First-principles data

La2Ir5P3 (Ibam) by r²SCAN -> calculated band gap with spin-orbit coupling 0.00 eV
Ba5RhBi2 (Pbam) by HSE -> calculated band gap with spin-orbit coupling 0.00 eV
Mn3Ir4Ga (Pmmm) by r²SCAN -> calculated band gap with spin-orbit coupling 0.00 eV
zinc silicon arsenide (I-42d) by r2SCAN+rVV10 -> calculated band gap with spin-orbit coupling 1.31 eV [lab value: band gap = 1.7 eV (chalcopyrite, 298 K)]
BaPt2P2 (I4/mmm) by HSE -> calculated band gap with spin-orbit coupling 0.00 eV
Mg27Cd8SnTe36 (Pm) by HSEsol -> calculated band gap with spin-orbit coupling 2.31 eV, density 4.34 g/cm³, energy above competing phases 20 meV/atom
La5AuZn4 (P4/mmm) by r²SCAN -> calculated band gap with spin-orbit coupling 0.00 eV
AgIn0.25Ga0.75Te2 (I-42d), configurationally random alloy by HSE -> calculated band gap with spin-orbit coupling 0.98 eV, calculated gap bowing 0.13 eV
CsTaNiS3 (P21/m) by HSE -> calculated band gap with spin-orbit coupling 0.00 eV
Mn6GaSnC2 (P4/mmm) by r²SCAN -> calculated band gap with spin-orbit coupling 0.00 eV
Zr4Au3 (I4/mmm) by r²SCAN -> calculated band gap with spin-orbit coupling 0.00 eV
La2Ir4GaSb3 (P-4m2) by r²SCAN -> calculated band gap with spin-orbit coupling 0.00 eV
CaPt12B6 (R-3m) by r²SCAN -> calculated band gap with spin-orbit coupling 0.00 eV
La5PtIn2 (Pbam) by r²SCAN -> calculated band gap with spin-orbit coupling 0.00 eV
La2Au (C2/m) by r²SCAN -> calculated band gap with spin-orbit coupling 0.00 eV
Ba2CuTaS5 (Cmc21) by r²SCAN -> calculated band gap with spin-orbit coupling 0.00 eV